First-principles data

- Co1 Fe1 Ni3 Pt5 (space group Cm): GGA-PBEsol mean distance from Co to its 12 nearest neighbours 2.633 Å, mean distance from Fe to its 12 nearest neighbours 2.642 Å